CuGe2P3 (space group Imm2) by HSE06+SOC → electron effective mass along the lightest direction 0.13 m₀, maximum electron effective mass m*_e,max over all directions 0.34 m₀, electron density-of-states effective mass 0.33 m₀, conduction band effective density of states N_c at 300 K 4.7e+18 cm^-3, hole eff. mass 0.32 m₀, minimum hole effective mass over all directions 0.14 m₀ [measured: CuGe2P3 (F-43m): hole mass 0.56 m_e (optical effective mass, p-type, Hall and infrared reflectivity)]